Simulation summary

Calculations on V2AlC(0001)/ThCu2P2(0001) with r2SCAN+rVV10 yield a shortest interatomic distance across the interface of 2.39 angstrom and an interface dipole of 0.29 eV.
Calculations on SiGe7 in P-4m2 (under 4 GPa) with PBEsol yield a frequency of the lowest Γ-point optical mode (negative values denote imaginary frequencies) of 59.29 cm-1.
With r2SCAN+rVV10 shifted to the HSE06 gap, we obtain for Rb2CoVS4 in Fddd a RI (long-wavelength limit) of 2.32, an ε∞ of 5.39, a refractive index at 589 nm of 2.24, a long-wavelength birefringence of 0.569, an optical birefringence at 589 nm of 0.111 and a direct-transition absorption onset at α = 1 × 10⁴ cm⁻¹ of 1.75 eV.
With r2SCAN, we obtain for ZrSn2 in Fddd a percent expansion of the a axis for 1% volume expansion of 0.39, a Δb/b (%) per 1% ΔV/V of 0.42 and a per cent change in c-axis length for a unit-cell volume change of 1 per cent of 0.18.
With r2SCAN, we obtain for a (100)-oriented surface of La3Cu2Sn2 in Immm (d_slab = 4.4 Å) an avg. NN distance rNN of 2.772 angstrom, a film thickness (nucleus to nucleus) of 2.969 angstrom and a shortest nearest-neighbor distance of 2.517 angstrom.
Calculations on LaAlN2 in P4/nmm with HSE06 yield a theoretical smallest valence-to-conduction band separation at the same k-point of 1.44 eV and a theoretical electronic band gap Eg with SOC included of 0.85 eV.
With r2SCAN, we obtain for SrLaAgZn in F-43m an average volume per atom of 27.9 Å³/atom.
With HSE06 + SOC, we obtain for CoPS in Pbca an intrinsic Seebeck coefficient at 900 K with DOS scattering of 851 μV K⁻¹.
With r2SCAN+U, we obtain for Ca3Ni2O6 in I4/mmm a theoretical band gap of 0.00 eV.
With MACE-MPA-0 (machine-learned potential), we obtain for Co4Fe in R-3m an average volume per atom of 11.2 Å³/atom.
With HSE06, we obtain for a (100)-oriented surface of β-Na2CuP2O7 (outermost layer Na, subsurface O, from the bulk band edges) a conduction band minimum below the vacuum level of 2.37 eV.
With r2SCAN, we obtain for Ba2AuIn3Ga4 in P-4m2 an interband part of Im ε(ω) at a photon energy of 0.5 eV of 66, an interband part of Im ε(ω) at a photon energy of 0.75 eV of 35, an interband part of Im ε(ω) at a photon energy of 1 eV of 24, an interband part of Im ε(ω) at a photon energy of 1.25 eV of 19, an interband part of Im ε(ω) at a photon energy of 1.5 eV of 25 and an interband part of Im ε(ω) at a photon energy of 2 eV of 23.
With GW (G₀W₀@r2SCAN), we obtain for Sr(N3)2 in Fddd a theoretical smallest valence-to-conduction band separation at the same k-point of 6.98 eV, a VBM quasiparticle weight Z of 0.80, a CBM quasiparticle weight Z of 0.83, a theoretical electronic band gap Eg with SOC included of 6.95 eV and a theoretical direct band gap with SOC of 6.98 eV.
Calculations on LaAuIn in P-62m with PBEsol + SOC yield a ρa(300 K) of 73 micro-ohm cm and a ρ (I ∥ c) at 300 K of 30 micro-ohm cm.
Calculations on B_Ge in half-Heusler TiPtGe (under the most favorable growth conditions for the defect) with r2SCAN with HSE06 band edges (remark: further charges may be stable) yield a defect formation energy ΔHD,q (q = -1, EF = EV) of 3.34 eV.
With r2SCAN, we obtain for GaIr2O6 in P321 a Ga 4s PDOS per atom integrated over occupied states of 0.5, a centre of gravity of the occupied Ga 4s states with respect to the Fermi energy of -7.08 eV, a Ga 4p PDOS per atom integrated over occupied states of 0.6, a centre of gravity of the occupied Ga 4p states with respect to the Fermi energy of -5.83 eV, an Ir 5d PDOS per atom integrated over occupied states of 6.6 and a centre of gravity of the occupied Ir 5d states with respect to the Fermi energy of -3.75 eV.
With r2SCAN, we obtain for ScZrAg6 in C2/m a scandium 3d density of states at the Fermi energy per eV per scandium atom of 1.01, a zirconium 4d density of states at the Fermi energy per eV per zirconium atom of 1.30 and a silver 4d density of states at the Fermi energy per eV per silver atom of 0.056.
Calculations on K2SeCl8 in C2/m with r2SCAN+rVV10 yield an electron effective mass of 0.73 m₀.
Calculations on BaNiSn2 in R-3m with r2SCAN yield a plasma energy of 4.04 eV, an rms electron group velocity at EF of 6.54 ×10⁵ m/s, a product of resistivity and mean free path of 20.2 ×10⁻¹⁶ Ω m², a smallest principal plasma frequency of 2.86 eV, a largest principal value of ωp of 4.52 eV and an electrical resistivity times electron mean free path (ρ·λ) for transport along the best axis of 16.4 ×10⁻¹⁶ Ω m².
With r2SCAN, we obtain for Na2CeF6 in P321 an energy offset between the first and second valence bands of 0.00 eV.
With PBEsol with the coupling to phonons, we obtain for Sc3GeN2 in P63/mmc a linear specific heat coefficient of 3.43 mJ/(mol K²).
Calculations on LaScSi3 in Cmcm with r2SCAN yield an electrical resistivity of a square nanowire 8 nm wide at 300 K (r2SCAN) of 37.9 micro-ohm cm.
With r2SCAN, we obtain for LaIrPdSi2 in I-4m2 an average volume per atom of 17.9 Å³/atom.
Calculations on NiCN2 in P63/mmc with r2SCAN shifted to the HSE06 gap yield a RI (long-wavelength limit) of 2.44, an ε∞ of 5.96, a refractive index at 589 nm of 2.60, a long-wavelength birefringence of 1.191, an optical birefringence at 589 nm of 1.425 and a direct-transition absorption onset at α = 1 × 10⁴ cm⁻¹ of 3.67 eV.